With DFT-r2SCAN, we obtain for Cd2SnO4 in R-3 a unit cell volume (hexagonal axes) of 1929 Å³ and a number of formula units Z of 18. With DFT-r2SCAN, we obtain for CsTi₂Ir₈Sb₂ in Amm2, orthorhombic a volume of the conventional unit cell of 574.1 Å³, a number of atoms in the cell of 26 and a volume per atom of 22.08 Å³. Calculations on 1T-TiS2 in P-3m1 with vdW-DF-cx yield a unit cell volume (3 atoms) of 54.81 Å³. With DFT-PBE, we obtain for Al₃AgSn in Cm, monoclinic a cell volume of 195.5 Å³ and a number of formula units Z of 2. With rev-vdW-DF2, we obtain for Ge₂Sc₂Te₅ in P3̄m1, trigonal a unit-cell volume (Z = 1) of 256.8 Å³. Calculations on LuCo2Ge2 in Fmmm with DFT-PBEsol yield a unit cell volume of 296.3 Å³ and a number of formula units Z of 4. Calculations on Ge₂ZrTiO₈ in P2, monoclinic with MACE-MPA-0+D3(BJ) (machine-learned potential) yield a cell volume V of 142.1 Å³ and a number of formula units Z of 1. With EAM (force field), we obtain for Ti₄FeNi in P4/mmm, tetragonal a conventional cell volume (6 atoms) of 91.40 Å³ and a volume per atom of 15.23 Å³. Calculations on Ti₂SiGe₃ in Pm, monoclinic with DFT-PBEsol yield a unit cell volume (6 atoms) of 91.44 Å³. With DFT-PBE, we obtain for L12 VPt₃ a conventional cell volume (4 atoms) of 60.09 Å³. With rSCAN, we obtain for WCrSb₂ in P6̄m2, hexagonal (remark: not the ground state; doubtful: it relaxed to a cell whose proportions differ from the given one's by over 8%) a volume of the unit cell (Z = 1) of 83.93 Å³. With DFT-r2SCAN, we obtain for Al2TaNbO8 in Cm a unit cell volume (24 atoms) of 282.2 Å³.